Computed values

Ca6Se3O2 [C2/m] (+0.5% biaxial strain in the (001) plane) was studied in evGW@r2SCAN, where its calculated direct band gap equals 2.085 eV. Within DFT (r2SCAN), the (11-20) surface of Zr3O [R-3c] is found to have an E_vac − EF of 3.63 eV. Within r2SCAN+D3(BJ)-ATM, Al4SiC4 [P63mc] (+2.25% uniaxial strain along [11-20], other dimensions held) is found to have a static dielectric constant of 14.9. Within DFT (r2SCAN), Hf2ZrInC [P4/mmm] is found to have a plasma energy of 3.39 eV, a root-mean-square Fermi velocity of 4.22 ×10⁵ m/s, a product of electrical resistivity ρ and carrier mean free path λ of 18.4 ×10⁻¹⁶ Ω m², a smallest principal plasma frequency of 3.25 eV, a maximum plasma frequency of 3.65 eV and a ρλ product along the best axis of 16.3 ×10⁻¹⁶ Ω m².